Simulation summary

When tetragonal GaAl4N5 [I4/m, no. 87] is calculated with HSE06 hybrid DFT, the unit-cell volume is 168.6 Å³ and the number of atoms in the cell is 20. When rhombohedral Pb3HgSe2Te2 [R-3m, no. 166] is calculated with SevenNet-0 (machine-learned potential), the cell volume (hexagonal axes) is 743.2 Å³, the number of formula units Z is 3 and the volume per atom is 30.97 Å³.